{"compound": "calcium indium oxide Ca9In3O2", "space_group": "C2/m", "method": "DFT-r2SCAN", "conventional cell volume (28 atoms) [Å³]": 721.0, "volume per atom [Å³]": 25.75}
{"compound": "aluminum scandium chloride AlScCl6", "space_group": "R3", "method": "PET-OMat-S+D3(BJ) (machine-learned potential)", "unit cell volume (hexagonal axes, Z = 3) [Å³]": 575.7}
{"compound": "cesium thorium iodide Cs2ThI6", "space_group": "Fm-3m", "method": "MS-B86bl", "cell volume (36 atoms) [Å³]": 2136}
{"compound": "AuSn4", "space_group": "I41/a", "method": "DFT-r2SCAN", "volume of the unit cell [Å³]": 522.2, "number of atoms in the cell": 20, "volume per atom [Å³]": 26.11}
{"compound": "Ca2LaTaO6", "space_group": "C2/m", "method": "DFT-r2SCAN", "volume of the conventional unit cell [Å³]": 285.8, "number of formula units Z": 2}
{"compound": "CsFe(SO4)2", "space_group": "P-3", "method": "DFT-r2SCAN", "volume of the unit cell [Å³]": 184.4, "number of atoms in the cell": 12, "volume per atom [Å³]": 15.37}
{"compound": "intermetallic CeNiGa6", "space_group": "P4/mmm", "method": "DFT-r2SCAN", "unit cell volume [Å³]": 141.5, "number of atoms in the cell": 8}
{"compound": "tetragonal PbTiO3", "space_group": "P4mm", "method": "DFT-PBE", "unit-cell volume [Å³]": 70.40, "number of atoms in the cell": 5, "volume per atom [Å³]": 14.08}
{"compound": "Li2Pt3B", "space_group": "P4332", "method": "DFT-PBEsol", "volume of the conventional unit cell [Å³]": 308.4, "number of atoms in the cell": 24, "volume per atom [Å³]": 12.85}
{"compound": "titanium zirconium tin selenide TiZrSnSe6", "space_group": "P312", "method": "r2SCAN+rVV10", "unit cell volume (Z = 1) [Å³]": 225.8, "volume per atom [Å³]": 25.09}
{"compound": "intermetallic Rh8Ag", "space_group": "I4/mmm", "method": "GFN1-xTB (tight binding)", "unit-cell volume (18 atoms) [Å³]": 270.7, "volume per atom [Å³]": 15.04}
{"compound": "MnSb2N4H8S4", "space_group": "C2/c", "method": "r2SCAN+rVV10", "cell volume [Å³]": 994.8, "number of atoms in the cell": 76}
{"compound": "RbAgO", "space_group": "I4/mmm", "method": "DFT-PBEsol", "cell volume V (Z = 8) [Å³]": 572.3}
{"compound": "Hf2CSn MAX phase", "method": "DFT-r2SCAN", "unit cell volume (Z = 2) [Å³]": 138.6}
{"compound": "intermetallic SrAl2", "space_group": "I4_1/amd", "method": "DFT-PBEsol", "unit-cell volume [Å³]": 320.2, "number of formula units Z": 4}
{"compound": "lead carbide PbC3", "space_group": "P-4m2", "method": "BLYP", "unit cell volume (4 atoms) [Å³]": 53.50}
{"compound": "TiTe3", "space_group": "P21/m", "method": "r2SCAN+D4", "unit cell volume (8 atoms) [Å³]": 220.2}
{"compound": "intermetallic NbCo2Cu", "space_group": "Fm-3m", "method": "DFT (LDA)", "unit cell volume [Å³]": 186.6, "number of formula units Z": 4, "volume per atom [Å³]": 11.66}
{"compound": "intermetallic Li2Au5", "space_group": "C2/m", "method": "PET-MAD-S 1.6 (machine-learned potential)", "volume of the conventional unit cell [Å³]": 230.8, "number of formula units Z": 2, "volume per atom [Å³]": 16.49}
{"compound": "zirconium dichloride", "space_group": "P3m1", "method": "r2SCAN+D4", "volume of the unit cell (Z = 5) [Å³]": 325.1}
{"compound": "barium zirconium sulfide Ba2Zr3S8", "space_group": "C2/m", "method": "r2SCAN+rVV10", "unit cell volume (Z = 2) [Å³]": 674.2}
{"compound": "zinc beryllium aluminum oxide Zn3BeAl8O16", "space_group": "I-42d", "method": "DFT-r2SCAN", "unit-cell volume (Z = 4) [Å³]": 1019}
{"compound": "cobalt nickel boride CoNiB2", "space_group": "Pmc2_1", "method": "DFT-r2SCAN", "cell volume V (Z = 2) [Å³]": 61.97}
{"compound": "Pb4SnTe5", "space_group": "Immm", "method": "SevenNet-l3i5 (machine-learned potential)", "unit cell volume (Z = 2) [Å³]": 698.6}